Hg₂Rh (space group P4/mmm, #123) by r²SCAN+SOC => DOS within ~0.4 eV of EF 0.387 states/eV per atom
Ti4AuC2As (space group P-6m2) by LDA => DOS within ~0.4 eV of EF 0.674 states/eV per atom
V₄C₃Si (space group P6₃/mmc, #194) by HSE => DOS within ~0.4 eV of EF 0.452 states/eV per atom, G_VRH 161.5 GPa, Hill-averaged Young's modulus 405.1 GPa, elastic modulus C11 468.2 GPa, elastic modulus C12 190.4 GPa, elastic modulus C13 180.3 GPa
Fe₆SiGe (space group P4̄m2, #115), superlattice with 2/2 periodicity by GGA-PBEsol => DOS within ~0.4 eV of EF 0.795 states/eV per atom, degree of spin polarisation around EF -3.88 %, highest spin moment of any atom 2.189 μB, magnetocrystalline anisotropy energy (MAE, easy axis positive) 0.000 meV per atom, MAE per unit volume (positive for easy-axis anisotropy) 0.002 MJ/m³, orbital contribution to the magnetic moment of the most magnetic element 0.047 μB